HSE06+D3 run on Rb2Se2O5 (space group P1) finished: volume of the unit cell (Z = 1) = 177.2 Å³
r2SCAN meta-GGA run on LaScSb (space group I4/mmm) finished: unit-cell volume = 346.5 Å³, number of formula units Z = 4
DFT (PBEsol) run on AlAu2 (space group #194) finished: unit cell volume = 97.72 Å³, number of formula units Z = 2
r2SCAN meta-GGA run on diniobium pentoxide (space group #5) finished: cell volume (Z = 18) = 1789 Å³, volume per atom = 14.20 Å³
DFT (PBEsol) run on Ga2GeTe (space group #122) finished: unit cell volume = 420.2 Å³, number of formula units Z = 4, volume per atom = 26.26 Å³
vdW-DF-cx run on antiferroelectric potassium cyanide finished: unit cell volume (Z = 2) = 135.4 Å³
r²SCAN+rVV10 run on Mo3TeS2Se3 (space group #8) finished: volume of the unit cell (18 atoms) = 373.3 Å³, volume per atom = 20.74 Å³
r2SCAN meta-GGA run on CsNaTe (space group P4/nmm) finished: volume of the conventional unit cell = 244.0 Å³, number of formula units Z = 2
r2SCAN meta-GGA run on Be3Ni4Ge (space group #229) finished: conventional cell volume (Z = 2) = 155.2 Å³, volume per atom = 9.700 Å³
r2SCAN meta-GGA run on Sn3AuCa3 (space group #12) finished: unit cell volume = 772.5 Å³, number of atoms in the cell = 28
vdW-DF2 run on GaMg3La4 (space group #166) finished: unit cell volume (hexagonal axes) = 758.7 Å³, number of formula units Z = 3
DFT (PBEsol) run on Ta5Sb (space group #65) finished: unit cell volume = 216.6 Å³, number of atoms in the cell = 12, volume per atom = 18.05 Å³
AM05 run on dimanganese silicate (space group #62) finished: unit-cell volume (Z = 4) = 319.2 Å³
DFT (PBEsol) run on HfGe2SiO8 (space group #35) finished: unit cell volume (Z = 2) = 235.1 Å³
DFT (PBEsol) run on platinum(IV) selenide (space group #58) finished: unit cell volume (Z = 2) = 122.8 Å³
DFT (PBEsol) run on BiIrP (space group #14) finished: cell volume (Z = 4) = 235.3 Å³
r2SCAN meta-GGA run on MnSc3C4 (space group #71) finished: unit cell volume = 182.6 Å³, number of formula units Z = 2, volume per atom = 11.41 Å³
DFT (PBEsol) run on LaAlO3 (space group R3) finished: unit cell volume (hexagonal axes) = 371.1 Å³, number of atoms in the cell = 30
rev-vdW-DF2 run on ScTeS2 (space group #11) finished: conventional cell volume = 169.0 Å³, number of formula units Z = 2
r2SCAN meta-GGA run on Pd2HfLi (space group #225) finished: volume of the unit cell = 255.4 Å³, number of formula units Z = 4
HSE06 hybrid DFT run on Mg3RbCs2H9 (space group #166) finished: volume of the unit cell (hexagonal axes, 45 atoms) = 727.9 Å³
PET-OMAD-S (machine-learned potential) run on GaCaSiN (space group #129) finished: cell volume = 133.1 Å³, number of atoms in the cell = 8, volume per atom = 16.64 Å³
DFT-LDA run on GaNi2Fe (space group #123) finished: cell volume V = 43.57 Å³, number of atoms in the cell = 4
r²SCAN+U run on CoCsHP3O10 (space group #5) finished: volume of the conventional unit cell (Z = 2) = 466.9 Å³, volume per atom = 14.59 Å³